First-principles data

When NaB3N in No. 164 is calculated with r2SCAN, harmonic, the ratio of the lowest phonon gap's upper edge to its lower (1 if there is no gap) by r2SCAN is 1.16, the zero-point energy by r2SCAN is 113.9 meV per atom and the vibrational entropy at 298 K by r2SCAN is 52.0 J/(mol K).

When La2CrN3 in No. 71 is calculated with r2SCAN+rVV10, harmonic, the ratio of the lowest phonon gap's upper edge to its lower (1 if there is no gap) by r2SCAN is 1, the zero-point energy by r2SCAN is 50.5 meV per atom and the vibrational entropy at 298 K by r2SCAN is 144.6 J/(mol K).

We ran r2SCAN, harmonic on SrNbO3 in No. 62 and found that its ratio of the lowest phonon gap's upper edge to its lower (1 if there is no gap) by r2SCAN is 1.17, its zero-point energy by r2SCAN is 58.1 meV per atom and its vibrational entropy at 298 K by r2SCAN is 112.0 J/(mol K).

We ran r2SCAN+rVV10, harmonic on MgCdTeS in No. 156 and found that its ratio of the lowest phonon gap's upper edge to its lower (1 if there is no gap) by r2SCAN is 1, its zero-point energy by r2SCAN is 30.1 meV per atom and its vibrational entropy at 298 K by r2SCAN is 148.8 J/(mol K).

When LiRuF6 in R-3 is calculated with harmonic phonons (r2SCAN, with PBEsol+U's Born charges), the ratio of the lowest phonon gap's upper edge to its lower (1 if there is no gap) by r2SCAN is 1.44, the zero-point energy by r2SCAN is 59.0 meV per atom, the vibrational entropy at 298 K by r2SCAN is 184.8 J/(mol K) and the harmonic heat capacity at 298 K by r2SCAN is 159.2 J/(mol K).

When strontium zinc oxide (SrZnO2) in No. 62 is calculated with r2SCAN, harmonic, the ratio of the lowest phonon gap's upper edge to its lower (1 if there is no gap) by r2SCAN is 1, the zero-point energy by r2SCAN is 50.1 meV per atom and the vibrational entropy at 298 K by r2SCAN is 98.4 J/(mol K).

We ran r2SCAN, harmonic on La2CdO4 in No. 62 and found that its ratio of the lowest phonon gap's upper edge to its lower (1 if there is no gap) by r2SCAN is 1, its zero-point energy by r2SCAN is 47.3 meV per atom and its vibrational entropy at 298 K by r2SCAN is 191.1 J/(mol K).

When Ca3Ga4 in No. 71 is calculated with r2SCAN, harmonic, the ratio of the lowest phonon gap's upper edge to its lower (1 if there is no gap) by r2SCAN is 1, the zero-point energy by r2SCAN is 25.5 meV per atom and the vibrational entropy at 298 K by r2SCAN is 262.5 J/(mol K).

We ran r2SCAN, harmonic on ThMoSi2 in No. 62 and found that its ratio of the lowest phonon gap's upper edge to its lower (1 if there is no gap) by r2SCAN is 1.21, its zero-point energy by r2SCAN is 41.4 meV per atom and its vibrational entropy at 298 K by r2SCAN is 114.8 J/(mol K).

We ran r2SCAN, harmonic on stannite Cu2ZnSiTe4 in I-42m and found that its ratio of the lowest phonon gap's upper edge to its lower (1 if there is no gap) by r2SCAN is 1.74, its zero-point energy by r2SCAN is 27.1 meV per atom and its vibrational entropy at 298 K by r2SCAN is 309.6 J/(mol K).

When Cu18Sc17AlO36 in No. 164 (element: Al) is calculated with r2SCAN, harmonic, the ratio of the lowest phonon gap's upper edge to its lower (1 if there is no gap) by r2SCAN is 1.08, the zero-point energy by r2SCAN is 62.9 meV per atom, the vibrational entropy at 298 K by r2SCAN is 1541 J/(mol K), the mean frequency of Al's vibrations by r2SCAN is 366 cm⁻¹, the mean force constant of Al by r2SCAN is 236 N/m and the root-mean-square displacement of Al along one axis at 0 K by r2SCAN is 0.045 Å.

When Sc2Ni3Ge5 in No. 36 is calculated with r2SCAN, harmonic, the ratio of the lowest phonon gap's upper edge to its lower (1 if there is no gap) by r2SCAN is 1, the zero-point energy by r2SCAN is 32.4 meV per atom and the vibrational entropy at 298 K by r2SCAN is 321 J/(mol K).

We ran r2SCAN, harmonic on Ni4SiB in No. 11 and found that its ratio of the lowest phonon gap's upper edge to its lower (1 if there is no gap) by r2SCAN is 1.12, its zero-point energy by r2SCAN is 50.5 meV per atom, its vibrational entropy at 298 K by r2SCAN is 139.8 J/(mol K) and its harmonic heat capacity per volume at 298 K by r2SCAN is 3.59 MJ/(m³·K).

When Sc15VRu8OsPt7 in Cm (element: V) is calculated with r2SCAN, harmonic, the ratio of the lowest phonon gap's upper edge to its lower (1 if there is no gap) by r2SCAN is 1, the zero-point energy by r2SCAN is 33.5 meV per atom, the vibrational entropy at 298 K by r2SCAN is 1008 J/(mol K), the mean frequency of V's vibrations by r2SCAN is 192 cm⁻¹, the mean force constant of V by r2SCAN is 117 N/m and the root-mean-square displacement of V along one axis at 0 K by r2SCAN is 0.0433 Å.

When BaPd2Zn2 in No. 139 is calculated with r2SCAN+rVV10, harmonic, the ratio of the lowest phonon gap's upper edge to its lower (1 if there is no gap) by r2SCAN is 1, the zero-point energy by r2SCAN is 21.0 meV per atom and the vibrational entropy at 298 K by r2SCAN is 215.5 J/(mol K).

We ran r2SCAN, harmonic on Ni5Si3 in No. 193 and found that its ratio of the lowest phonon gap's upper edge to its lower (1 if there is no gap) by r2SCAN is 1.02, its zero-point energy by r2SCAN is 44.0 meV per atom and its vibrational entropy at 298 K by r2SCAN is 214.4 J/(mol K).

We ran r2SCAN, harmonic on CaZrSi2O7 in No. 5 (element: Ca) and found that its ratio of the lowest phonon gap's upper edge to its lower (1 if there is no gap) by r2SCAN is 1.03, its zero-point energy by r2SCAN is 85.8 meV per atom, its vibrational entropy at 298 K by r2SCAN is 176 J/(mol K), its mean frequency of Ca's vibrations by r2SCAN is 215 cm⁻¹, its mean force constant of Ca by r2SCAN is 143 N/m and its root-mean-square displacement of Ca along one axis at 0 K by r2SCAN is 0.0518 Å.

When Y3Pd4 in No. 148 is calculated with r2SCAN, harmonic, the ratio of the lowest phonon gap's upper edge to its lower (1 if there is no gap) by r2SCAN is 1, the zero-point energy by r2SCAN is 20.3 meV per atom and the vibrational entropy at 298 K by r2SCAN is 303.8 J/(mol K).

When Zr5H8 in I4/m (element: H) is calculated with r2SCAN, harmonic, the ratio of the lowest phonon gap's upper edge to its lower (1 if there is no gap) by r2SCAN is 4.28, the zero-point energy by r2SCAN is 144.2 meV per atom, the vibrational entropy at 298 K by r2SCAN is 174 J/(mol K), the mean frequency of H's vibrations by r2SCAN is 1158 cm⁻¹, the mean force constant of H by r2SCAN is 80 N/m and the root-mean-square displacement of H along one axis at 0 K by r2SCAN is 0.1222 Å.

When Lu2InSi2 in No. 127 is calculated with r2SCAN, harmonic, the ratio of the lowest phonon gap's upper edge to its lower (1 if there is no gap) by r2SCAN is 1.65, the zero-point energy by r2SCAN is 31.8 meV per atom and the vibrational entropy at 298 K by r2SCAN is 175.0 J/(mol K).

When MgZr3N in No. 221 (element: Zr) is calculated with r2SCAN, harmonic, the ratio of the lowest phonon gap's upper edge to its lower (1 if there is no gap) by r2SCAN is 1.77, the zero-point energy by r2SCAN is 44.2 meV per atom, the vibrational entropy at 298 K by r2SCAN is 137.5 J/(mol K), the mean frequency of Zr's vibrations by r2SCAN is 155 cm⁻¹, the mean force constant of Zr by r2SCAN is 158 N/m and the root-mean-square displacement of Zr along one axis at 0 K by r2SCAN is 0.0377 Å.

When Be4ThN4 in Cmmm is calculated with r2SCAN, harmonic, the ratio of the lowest phonon gap's upper edge to its lower (1 if there is no gap) by r2SCAN is 1, the zero-point energy by r2SCAN is 104.6 meV per atom and the vibrational entropy at 298 K by r2SCAN is 104.4 J/(mol K).

When LuTi2N in Cmmm is calculated with r2SCAN, harmonic, the ratio of the lowest phonon gap's upper edge to its lower (1 if there is no gap) by r2SCAN is 1.19, the zero-point energy by r2SCAN is 49.6 meV per atom and the vibrational entropy at 298 K by r2SCAN is 100.4 J/(mol K).

We ran r2SCAN, harmonic on EuGe2-type strontium digermanide (SrGe2) and found that its ratio of the lowest phonon gap's upper edge to its lower (1 if there is no gap) by r2SCAN is 1.17, its zero-point energy by r2SCAN is 25.6 meV per atom and its vibrational entropy at 298 K by r2SCAN is 114.6 J/(mol K).

We ran r2SCAN, harmonic on La2WN3 in Immm and found that its ratio of the lowest phonon gap's upper edge to its lower (1 if there is no gap) by r2SCAN is 1, its zero-point energy by r2SCAN is 51.1 meV per atom and its vibrational entropy at 298 K by r2SCAN is 157.8 J/(mol K).

When Zn3Sc3N5 in No. 194 is calculated with r2SCAN, harmonic, the ratio of the lowest phonon gap's upper edge to its lower (1 if there is no gap) by r2SCAN is 1, the zero-point energy by r2SCAN is 63.1 meV per atom and the vibrational entropy at 298 K by r2SCAN is 216 J/(mol K).

When ZrSi2O6 in C2/c is calculated with r2SCAN, harmonic, the ratio of the lowest phonon gap's upper edge to its lower (1 if there is no gap) by r2SCAN is 1.03, the zero-point energy by r2SCAN is 92.8 meV per atom and the vibrational entropy at 298 K by r2SCAN is 133.2 J/(mol K).

When NiBe3 in Pm-3m (element: Ni) is calculated with r2SCAN, harmonic, the ratio of the lowest phonon gap's upper edge to its lower (1 if there is no gap) by r2SCAN is 1.77, the zero-point energy by r2SCAN is 75.7 meV per atom, the vibrational entropy at 298 K by r2SCAN is 60.4 J/(mol K), the mean frequency of Ni's vibrations by r2SCAN is 180 cm⁻¹, the mean force constant of Ni by r2SCAN is 139 N/m and the root-mean-square displacement of Ni along one axis at 0 K by r2SCAN is 0.043 Å.

We ran r2SCAN, harmonic on germanium oxide (GeO2) in No. 12 and found that its ratio of the lowest phonon gap's upper edge to its lower (1 if there is no gap) by r2SCAN is 1, its zero-point energy by r2SCAN is 83.3 meV per atom and its vibrational entropy at 298 K by r2SCAN is 41.4 J/(mol K). In experiments on GeO2 (tetragonal, P42/mnm), the standard entropy is 40 J/(mol K) (298 K).

When Ba3Zn4 in No. 71 is calculated with r2SCAN+rVV10, harmonic, the ratio of the lowest phonon gap's upper edge to its lower (1 if there is no gap) by r2SCAN is 1, the zero-point energy by r2SCAN is 15.5 meV per atom, the vibrational entropy at 298 K by r2SCAN is 352.1 J/(mol K) and the harmonic heat capacity per volume at 298 K by r2SCAN is 1.269 MJ/(m³·K).

We ran r2SCAN, harmonic on WMoB2 in No. 38 and found that its ratio of the lowest phonon gap's upper edge to its lower (1 if there is no gap) by r2SCAN is 1.83, its zero-point energy by r2SCAN is 70.3 meV per atom and its vibrational entropy at 298 K by r2SCAN is 73.6 J/(mol K).

We ran r2SCAN, harmonic on K2PtAs2 in No. 63 and found that its ratio of the lowest phonon gap's upper edge to its lower (1 if there is no gap) by r2SCAN is 1.32, its zero-point energy by r2SCAN is 21.7 meV per atom and its vibrational entropy at 298 K by r2SCAN is 220.5 J/(mol K).